First-principles data

Task: estimate the r²SCANh result for ordered Al$_{0.5}$Ga$_{0.5}$PTe$_3$Se [P1].
Answer: unit-cell volume 387.1 Å³, number of atoms in the cell 12 and volume per atom 32.26 Å³

Q: What does r2SCAN meta-GGA give for Li10SiP2S12 [P42mc]?
A: The conventional cell volume is 960.6 Å³, the number of atoms in the cell is 50 and the volume per atom is 19.21 Å³.

Q: What does r2SCAN meta-GGA give for PdPtIn$_2$ [Fm$\bar{3}$m]?
A: The unit cell volume (Z = 4) is 280.8 Å³.

Q: What does r2SCAN meta-GGA give for LaHf3N4 [R-3m]?
A: The unit cell volume (hexagonal axes) is 310.3 Å³ and the number of formula units Z is 3.

Task: estimate the r2SCAN meta-GGA result for Sc$_3$Cu$_4$Ga$_4$ [Immm].
Answer: volume of the unit cell 352.4 Å³, number of atoms in the cell 22 and volume per atom 16.02 Å³

Task: estimate the PBE+D3(BJ) result for CuSiN2 [P-6m2].
Answer: unit cell volume 43.07 Å³, number of formula units Z 1 and volume per atom 10.77 Å³

Q: What does r2SCAN meta-GGA give for La$_2$LuScO$_6$ [P$\bar{6}$m2]?
A: The cell volume V (10 atoms) is 193.6 Å³ and the volume per atom is 19.36 Å³.

Q: What does r²SCAN+rVV10 give for Cs$_2$CuI$_3$ [C2/c]?
A: The volume of the unit cell is 1034 Å³ and the number of atoms in the cell is 24.

Q: What does r2SCAN meta-GGA give for Ca$_2$LaPaO$_6$ [R3]?
A: The cell volume (hexagonal axes, 30 atoms) is 470.7 Å³.

Q: What does HSE06 hybrid DFT give for BaCdAu$_2$Ag [F222]?
A: The cell volume V is 507.6 Å³ and the number of atoms in the cell is 20.

Task: estimate the PBE+D3(BJ) result for LiH$_2$N [Pccn].
Answer: volume of the unit cell 113.5 Å³ and number of atoms in the cell 16

Q: What does r2SCAN meta-GGA give for Y$_3$Mg$_4$Pd$_4$ [Immm]?
A: The cell volume V (Z = 2) is 464.4 Å³.

Q: What does SevenNet-l3i5+D3(BJ) (machine-learned potential) give for α-quartz SiO$_2$?
A: The conventional cell volume (9 atoms) is 113.5 Å³.

Q: What does PET-OMat-S (machine-learned potential) give for Ga$_2$InNAs$_2$ [P3m1]?
A: The volume of the unit cell (12 atoms) is 256.5 Å³.

Task: estimate the PET-OMAD-S (machine-learned potential) result for HgSO$_4$ [Pmn2$_1$].
Answer: unit cell volume 153.8 Å³ and number of atoms in the cell 12

Task: estimate the MS0 result for BaLiMg$_2$ [P4/mmm].
Answer: unit cell volume 131.3 Å³, number of atoms in the cell 4 and volume per atom 32.82 Å³